Computed values

| Compound | Space group | Theory | Remark | Result |
|---|---|---|---|---|
| NaHgAs | P-62m | r²SCAN+rVV10 | - | volume of the unit cell 199.4 Å³; number of formula units Z 3 |
| In$_{4}$SbBi$_{3}$ | I4mm, no. 107 | PBE | - | volume of the unit cell 496.2 Å³; number of atoms in the cell 16 |
| Mg3ZnSe4 | P-43m | PET-OMAD-S (machine-learned potential) | - | volume of the unit cell 201.5 Å³; number of formula units Z 1 |
| InGaSe$_{2}$ | Pm, no. 6 | MACE-MPA-0+D3(BJ) (machine-learned potential) | - | volume of the unit cell 436.8 Å³; number of atoms in the cell 16 |
| niobium monoxide (NbO) | Pm-3m, no. 221 | r2SCAN | - | volume of the unit cell (6 atoms) 74.97 Å³ |
| AuCuHgSiS$_{4}$ | I-4, no. 82 | HISS | - | volume of the unit cell 327.2 Å³; number of atoms in the cell 16 |
| Zr$_{6}$C$_{5}$N | C2/m, no. 12 | PET-OMat-S (machine-learned potential) | - | volume of the unit cell (24 atoms) 310.0 Å³ |
| Nb4S3Se5 | P3m1 | PBE+D3(BJ) | - | volume of the unit cell 236.4 Å³; number of formula units Z 1; volume per atom 19.70 Å³ |
| TiCrCo$_{2}$Si$_{2}$ | I-42d, no. 122 | r2SCAN | - | volume of the unit cell (Z = 4) 316.3 Å³; volume per atom 13.18 Å³ |
| PbYGaO$_{4}$ | I4mm, no. 107 | MACE-MPA-0+D3(BJ) (machine-learned potential) | - | volume of the unit cell 181.2 Å³; number of formula units Z 2; volume per atom 12.94 Å³ |
| Ru4SbAs3S4 | P1 | PET-OMAD-S (machine-learned potential) | - | volume of the unit cell (Z = 1) 198.1 Å³ |
| Zn$_{3}$InGaO$_{6}$ | R3m, no. 160 | SevenNet-0 (machine-learned potential) | - | volume of the unit cell (hexagonal axes, Z = 3) 405.7 Å³ |
| VZr | Pm-3m, no. 221 | PBE+rVV10L | - | volume of the unit cell 37.62 Å³; number of atoms in the cell 2; volume per atom 18.81 Å³ |
| Rb$_{4}$CdAsP | R3m, no. 160 | PBEsol | - | volume of the unit cell (hexagonal axes) 848.3 Å³; number of formula units Z 3 |
| rock-salt titanium nitride | - | PBEsol | - | volume of the unit cell (8 atoms) 74.30 Å³ |
| Mg$_{2}$CdSnS$_{4}$ | Pmm2, no. 25 | vdW-DF | - | volume of the unit cell 224.5 Å³; number of atoms in the cell 8 |
| BST50 (BaSrTi$_{2}$O$_{6}$) | Imm2, no. 44 | PET-MAD-S 1.6 (machine-learned potential) | - | volume of the unit cell (20 atoms) 249.6 Å³ |
| AuGeAs | R3m, no. 160 | PET-OMat-S (machine-learned potential) | - | volume of the unit cell (hexagonal axes, Z = 3) 231.1 Å³ |
| SrCu$_{2}$O$_{3}$ | Cmmm, no. 65 | vdW-DF-cx | - | volume of the unit cell (Z = 2) 157.0 Å³ |
| Mg2CdAs2 | P-3m1 | r²SCAN+rVV10 | - | volume of the unit cell (5 atoms) 108.8 Å³ |
| CsMnFeO$_{6}$ | P-31c, no. 163 | PBEsol | not the ground state | volume of the unit cell 269.3 Å³; number of formula units Z 2 |
| GeInSbS$_{4}$ | I-4m2, no. 119 | RPBE | - | volume of the unit cell 339.8 Å³; number of formula units Z 2 |
| face-centered cubic antimony | - | LDA | - | volume of the unit cell 102.5 Å³; number of atoms in the cell 4 |
| Sr2Cu3O5 | Cmmm | r²SCAN+U | - | volume of the unit cell 263.8 Å³; number of atoms in the cell 20 |